{"formula": "AgAuIn2O4", "sg": "P-6m2", "xc": "r2SCAN", "heat capacity at 50 K and constant volume [J/(mol K)]": 48.0, "heat capacity at 100 K and constant volume [J/(mol K)]": 84.8, "heat capacity at 200 K and constant volume [J/(mol K)]": 136.8, "heat capacity at 298 K and constant volume [J/(mol K)]": 164.0, "heat capacity at 600 K and constant volume [J/(mol K)]": 188.8, "heat capacity at 1000 K and constant volume [J/(mol K)]": 195.2}
{"formula": "rhombohedral Co3Al2", "sg": "R-3m, rhombohedral", "case": "ε = +1.6% along [0001], all other strain components zero", "xc": "PBEsol+DMFT", "Sommerfeld parameter γ [mJ/(mol K²)]": 51.45}
{"formula": "NaSrYH6", "sg": "P3", "case": "temperature: 600", "xc": "self-consistent phonons (a learned potential corrected by r2SCAN, on DFT's structure as the potential relaxed it when warm)", "S_vib (600 K, SCPH, r2SCAN-corrected MLIP) [J/(mol K)]": 227.7, "minimum T with no imaginary phonon modes (SCPH + r²SCAN-corrected MLIP) [K]": 0.0, "degree of anharmonicity σ at 600 K from SCPH with a machine-learned potential corrected to r2SCAN, neglecting zero-point vibrations": 0.37}
{"formula": "tetragonal Ba2Sr2Au", "sg": "P4/mmm, tetragonal", "xc": "r2SCAN", "energy above hull (E_hull) [meV per atom]": 14, "atomisation energy per atom [eV/atom]": 2.57, "DOS at the Fermi level [per eV per atom]": 0.84, "bare electronic specific heat coefficient γ [mJ/(mol K²)]": 9.90, "volumetric mass density [g/cm3]": 4.18, "ΔH_f (incl. SOC) [eV/atom]": -0.350}
{"formula": "wolframite-type ScNbO4", "sg": "P2/c", "xc": "first-order quasi-harmonic phonons in HSE06 (with r2SCAN's k-mesh correction)", "HSE06 bulk modulus (Reuss average) at 300 K [GPa]": 180.4, "average linear CTE (300–1000 K, HSE06) [10⁻⁶/K]": 5.8, "α_L (directional avg., 300 K, HSE06) [10⁻⁶/K]": 4.5, "average Grüneisen parameter at 300 K (HSE06)": 0.92, "heat capacity at constant pressure at 300 K by HSE06 [J/(mol K)]": 112.2, "HSE06 thermal pressure coefficient at 300 K [MPa/K]": 2.45}
{"formula": "tetragonal Pt5Ni2", "sg": "I4/mmm, tetragonal", "case": "uniaxial strain ε = +1.5% along [110]", "xc": "PBEsol+DMFT", "Sommerfeld parameter γ [mJ/(mol K²)]": 41.055}
{"formula": "MgScHfFe", "sg": "P4mm", "case": "(110) surface, 10.8 Å film", "xc": "PBEsol+DMFT", "Sommerfeld parameter γ [mJ/(mol K²)]": 7.856}
{"formula": "monoclinic GdCoBC", "sg": "Cc, monoclinic", "xc": "PBEsol+DMFT", "Sommerfeld parameter γ [mJ/(mol K²)]": 5.260}
{"formula": "orthorhombic Y2GaS", "sg": "Cmcm, orthorhombic", "xc": "r2SCAN", "energy above hull (E_hull) [meV per atom]": 4, "atomisation energy per atom [eV/atom]": 5.05, "DOS at the Fermi level [per eV per atom]": 0.39, "bare electronic specific heat coefficient γ [mJ/(mol K²)]": 3.64, "volumetric mass density [g/cm3]": 5.16}
{"formula": "Co2PdNi2", "sg": "C2/m", "xc": "PBEsol+DMFT", "Sommerfeld parameter γ [mJ/(mol K²)]": 135.40}
{"formula": "orthorhombic Li2CoSiO4", "sg": "Pna21, orthorhombic", "xc": "r2SCAN+U", "heat capacity at 50 K and constant volume [J/(mol K)]": 12.8, "heat capacity at 100 K and constant volume [J/(mol K)]": 42.4, "heat capacity at 200 K and constant volume [J/(mol K)]": 100.0, "heat capacity at 298 K and constant volume [J/(mol K)]": 136.0, "heat capacity at 600 K and constant volume [J/(mol K)]": 177.6, "heat capacity at 1000 K and constant volume [J/(mol K)]": 191.2}
{"formula": "tetragonal Hf4N5", "sg": "I4/m, tetragonal", "xc": "r2SCAN, harmonic, at constant volume", "r²SCAN-calculated harmonic lattice heat capacity C_v at 298 K [J/(mol K)]": 173.7}